{"formula": "Ba2CaWO6", "sg": "I4/m", "case": "Ba vacancy", "xc": "r2SCAN with HSE06 band edges", "remark": "further charges may be stable", "(2+/−) CTL below the CBM [eV]": 3.48, "(−/2−) CTL above the VBM [eV]": 1.22, "(−/2−) CTL below the CBM [eV]": 3.11}
{"formula": "Mg4Sb2O9", "sg": "No. 165", "case": "Fe substitutional on Mg, Wyckoff position 4d (1/3, 2/3, 0.31)", "xc": "r2SCAN with HSE06 band edges", "(3+/2+) CTL below the CBM [eV]": 4.23, "(2+/+) CTL below the CBM [eV]": 4.00, "(+/0) CTL above the VBM [eV]": 3.42, "(+/0) CTL below the CBM [eV]": 1.40}